First-principles data

TiHfCAs (P-6m2) by SCAN => formation energy from the elements -1.03 eV/atom